DFT results

Al3CoAg2 [P4/mmm, No. 123] was studied in PBEsol+DMFT, where its electronic specific heat coefficient equals 11.118 mJ/(mol K²). Within r²SCAN, ZnRuCoV [F-43m, No. 216] is found to have an E_hull of 38 meV per atom, an E_coh of 4.50 eV per atom, a DOS at the Fermi level of 0.17 per eV per atom, a bare linear specific-heat coefficient γb of 1.60 mJ/(mol K²) and a volumetric mass density of 9.25 g/cm3. Within r²SCAN, Sn2Pd4MgLa [R-3m, No. 166] is found to have an E_hull of 41 meV per atom, an E_coh of 4.32 eV per atom, a DOS at the Fermi level of 0.50 per eV per atom, a bare linear specific-heat coefficient γb of 9.44 mJ/(mol K²), a volumetric mass density of 8.73 g/cm3 and a heat of formation with spin-orbit effects included of -0.747 eV per atom. Au4Si [I-42m, No. 121] was studied in r²SCAN, where its E_hull equals 0.0 meV per atom, its E_coh equals 3.69 eV per atom, its DOS at the Fermi level equals 0.10 per eV per atom, its bare linear specific-heat coefficient γb equals 1.15 mJ/(mol K²), its volumetric mass density equals 15.03 g/cm3 and its heat of formation with spin-orbit effects included equals -0.024 eV per atom. Within r²SCAN+rVV10, PuBa5S6 [C2/m, No. 12] is found to have an E_hull of 55 meV per atom, an E_coh of 5.12 eV per atom, a DOS at the Fermi level of 0.47 per eV per atom, a bare linear specific-heat coefficient γb of 13.3 mJ/(mol K²), a volumetric mass density of 5.06 g/cm3 and a heat of formation with spin-orbit effects included of -2.336 eV per atom. Within r²SCAN, PtZrHf [Fmmm, No. 69] is found to have an E_hull of 19 meV per atom, an E_coh of 6.73 eV per atom, a DOS at the Fermi level of 0.83 per eV per atom, a bare linear specific-heat coefficient γb of 5.88 mJ/(mol K²), a volumetric mass density of 12.84 g/cm3 and a heat of formation with spin-orbit effects included of -0.827 eV per atom. AlMn4Ti4 [R-3, No. 148] (double counting: fixed, bands: r2scan, kelvin: 600) was studied in r²SCAN+DMFT at 600 K with a fixed double counting, where its magnetic-ion share of the DMFT DOS at the gap edge where that share is smaller (0 if gapless or if a wide band sets the gap) equals 0.00 % and its electronic heat capacity coefficient by DMFT equals 57.6 mJ/(mol K²). Within PBEsol+DMFT, CoMoWTi [Imm2, No. 44] ([010] axis strained uniaxially by +0.5%) is found to have an electronic specific heat coefficient of 15.656 mJ/(mol K²). ordered Zr0.5Ti0.5Fe2 [F-43m, No. 216] was studied in r²SCAN, where its E_hull equals 0.0 meV per atom, its E_coh equals 5.05 eV per atom, its DOS at the Fermi level equals 0.66 per eV per atom, its bare linear specific-heat coefficient γb equals 4.65 mJ/(mol K²) and its volumetric mass density equals 7.11 g/cm3. Within r²SCAN, Y3Sb5O12 [I-43m] is found to have a vibrational entropy at 50 K of 38 J/(mol K), a vibrational entropy at 100 K of 130 J/(mol K), a vibrational entropy at 200 K of 312 J/(mol K), a vibrational entropy at 298 K of 458 J/(mol K), a vibrational entropy at 600 K of 766 J/(mol K) and a vibrational entropy at 1000 K of 1012 J/(mol K). scheelite-type yttrium orthovanadate (YVO4) was studied in GGA-PBEsol, where its linear CTE α_avg (300 K) equals 6.537 ppm/K, its overall Grueneisen parameter (T = 300 K) equals 1.137, its isobaric heat capacity Cp at T = 300 K equals 112.20 J/(mol K) and its entropy at 298.15 K equals 109.14 J/(mol K). When YVO4 (I41/amd) is measured, the linear thermal expansion coefficient is 7.3 10⁻⁶/K. When YVO4 (zircon, I41/amd) is measured, the heat capacity is 115 J/(mol K) (298 K). Within r²SCAN, AuLa5 [P4/mmm, No. 123] is found to have an E_hull of 14 meV per atom, an E_coh of 4.15 eV per atom, a DOS at the Fermi level of 1.13 per eV per atom, a bare linear specific-heat coefficient γb of 16.02 mJ/(mol K²), a volumetric mass density of 7.13 g/cm3 and a heat of formation with spin-orbit effects included of -0.308 eV per atom. PtLi2H2 [Immm, No. 71] was studied in r²SCAN, where its E_hull equals 0.0 meV per atom, its E_coh equals 3.25 eV per atom, its DOS at the Fermi level equals 0.07 per eV per atom, its bare linear specific-heat coefficient γb equals 0.80 mJ/(mol K²), its volumetric mass density equals 7.12 g/cm3 and its heat of formation with spin-orbit effects included equals -0.536 eV per atom. Within r²SCAN, Pt8Pd2Sb [C2/m, No. 12] is found to have an E_hull of 57 meV per atom, an E_coh of 5.19 eV per atom, a DOS at the Fermi level of 1.18 per eV per atom, a bare linear specific-heat coefficient γb of 30.6 mJ/(mol K²), a volumetric mass density of 18.3 g/cm3 and a heat of formation with spin-orbit effects included of -0.067 eV per atom. Within r²SCAN, Ca4LaPd2 [P21/m] is found to have an E_hull of 99 meV per atom, an E_coh of 3.31 eV per atom, a DOS at the Fermi level of 0.84 per eV per atom, a bare linear specific-heat coefficient γb of 13.86 mJ/(mol K²) and a volumetric mass density of 4.04 g/cm3. Within r²SCAN+U, Co3Cr4P6O24 [P-1, No. 2] is found to have a vibrational entropy at 50 K of 18 J/(mol K), a vibrational entropy at 100 K of 104 J/(mol K), a vibrational entropy at 200 K of 329 J/(mol K), a vibrational entropy at 298 K of 536 J/(mol K), a vibrational entropy at 600 K of 1029 J/(mol K) and a vibrational entropy at 1000 K of 1458 J/(mol K). GaPdLa2 [P4/mmm, No. 123] was studied in PBEsol+DMFT, where its electronic specific heat coefficient equals 5.480 mJ/(mol K²). Al2Ni2FeMnTi2 [P-4m2, No. 115] was studied in PBEsol+DMFT, where its electronic specific heat coefficient equals 19.248 mJ/(mol K²). Within r²SCAN, ordered Hf0.5Zr0.5As0.5P0.5 [P63mc, No. 186] is found to have an E_hull of 0.0 meV per atom, an E_coh of 6.01 eV per atom, a DOS at the Fermi level of 0.25 per eV per atom, a bare linear specific-heat coefficient γb of 1.18 mJ/(mol K²), a volumetric mass density of 8.17 g/cm3 and a heat of formation with spin-orbit effects included of -1.429 eV per atom. Within PBEsol+DMFT, AgNi2Sc3 [P4/mmm, No. 123] is found to have an electronic specific heat coefficient of 11.970 mJ/(mol K²). Within r²SCAN, SnNi4Mg [F-43m, No. 216] is found to have an E_hull of 61 meV per atom, an E_coh of 4.04 eV per atom, a DOS at the Fermi level of 1.00 per eV per atom, a bare linear specific-heat coefficient γb of 14.16 mJ/(mol K²), a volumetric mass density of 7.98 g/cm3 and a heat of formation with spin-orbit effects included of -0.111 eV per atom. MoTa3Si2 [Fmm2, No. 42] was studied in PBEsol+DMFT, where its electronic specific heat coefficient equals 12.348 mJ/(mol K²). Within r²SCAN, ordered Mn2Ga0.5Al0.5 [P-1, No. 2] is found to have an isochoric heat capacity CV at T = 50 K of 15.9 J/(mol K), an isochoric heat capacity CV at T = 100 K of 43.5 J/(mol K), an isochoric heat capacity CV at T = 200 K of 63.9 J/(mol K), an isochoric heat capacity CV at T = 298 K of 69.6 J/(mol K), an isochoric heat capacity CV at T = 600 K of 73.5 J/(mol K) and an isochoric heat capacity CV at T = 1000 K of 74.4 J/(mol K). Within r²SCAN+U, IrFeO4 [I41md, No. 109] is found to have an E_hull of 8 meV per atom, a DOS at the Fermi level of 0.16 per eV per atom, a bare linear specific-heat coefficient γb of 2.28 mJ/(mol K²), a volumetric mass density of 8.17 g/cm3 and a heat of formation with spin-orbit effects included of -1.262 eV per atom. Within r²SCAN, YGaO3 [R3c] is found to have a linear CTE α_avg (300 K) of 3.984 ppm/K, an overall Grueneisen parameter (T = 300 K) of 0.579, an isobaric heat capacity Cp at T = 300 K of 97.55 J/(mol K) and an entropy at 298.15 K of 96.10 J/(mol K). Within r²SCAN+rVV10, Bi2Sn3In4 [C2/m, No. 12] is found to have an E_hull of 81 meV per atom, an E_coh of 2.83 eV per atom, a DOS at the Fermi level of 0.48 per eV per atom, a bare linear specific-heat coefficient γb of 10.17 mJ/(mol K²), a volumetric mass density of 7.97 g/cm3 and a heat of formation with spin-orbit effects included of 0.062 eV per atom. Within r²SCAN, Zr2CN [P4/mmm, No. 123] is found to have an isochoric heat capacity CV at T = 50 K of 7.2 J/(mol K), an isochoric heat capacity CV at T = 100 K of 28.4 J/(mol K), an isochoric heat capacity CV at T = 200 K of 60.4 J/(mol K), an isochoric heat capacity CV at T = 298 K of 76.8 J/(mol K), an isochoric heat capacity CV at T = 600 K of 93.2 J/(mol K) and an isochoric heat capacity CV at T = 1000 K of 97.2 J/(mol K). Within r²SCAN, Pt3IrB2 [C2/m, No. 12] is found to have an E_hull of 43 meV per atom, an E_coh of 6.33 eV per atom, a DOS at the Fermi level of 0.32 per eV per atom, a bare linear specific-heat coefficient γb of 4.56 mJ/(mol K²), a volumetric mass density of 17.13 g/cm3 and a heat of formation with spin-orbit effects included of -0.208 eV per atom. Within PBEsol+DMFT, Co2RuScC [P4/mmm, No. 123] ((001)-plane biaxial strain: -2%) is found to have an electronic specific heat coefficient of 15.050 mJ/(mol K²). Zn3RhCa2 [R-3m, No. 166] was studied in PBEsol+DMFT, where its electronic specific heat coefficient equals 8.064 mJ/(mol K²). SnPdLa [P-62m, No. 189] ([11-20] axis strained uniaxially by +4.5%) was studied in PBEsol+DMFT, where its electronic specific heat coefficient equals 2.211 mJ/(mol K²). Within r²SCAN, W3Mo [Immm] is found to have an isochoric heat capacity CV at T = 50 K of 21.2 J/(mol K), an isochoric heat capacity CV at T = 100 K of 60.8 J/(mol K), an isochoric heat capacity CV at T = 200 K of 87.2 J/(mol K), an isochoric heat capacity CV at T = 298 K of 94.0 J/(mol K), an isochoric heat capacity CV at T = 600 K of 98.4 J/(mol K) and an isochoric heat capacity CV at T = 1000 K of 99.2 J/(mol K).